## SrAu2GaAl (P4/nmm)
r2SCAN results
unscreened plasma energy of free electrons: 5.17 eV
least unscreened plasma energy over polarisations: 3.25 eV
lowest plasmon: 8.63 eV
plasmonic quality −ε1/ε2 at 633 nm: 1.1
sunlight absorbed by an opaque piece: 27 %
daylight through a 10 nm film: 30 %

## tetragonal LaOCl(001)/orthorhombic In4Se3(010) junction
r²SCAN+rVV10 results
work of separation: 0.280 J/m²
shortest distance across: 3.27 Å
interface dipole: 0.296 eV